With MACE-MPA-0 (machine-learned potential), we obtain for SrPb3O4 [I4mm] an atomic volume of 22 Å3/atom.
With r2SCAN meta-GGA, we obtain for a (131)-oriented Tb2Ni2Al surface [Cmmm] (NSP calculation) a work function Φ of 3.5 eV.
Calculations on Sr2Sc2Sb2S [I4/mmm] with r2SCAN meta-GGA yield an energy span of the magnon dispersion of 195 meV.
Calculations on CaGeS2 [Pmc21] with r2SCAN meta-GGA yield a mean phonon frequency ⟨ω⟩ for Ca atoms of 163 cm-1, a mean phonon frequency ⟨ω⟩ for Ge atoms of 142 cm-1 and a mean phonon frequency ⟨ω⟩ for S atoms of 216 cm-1.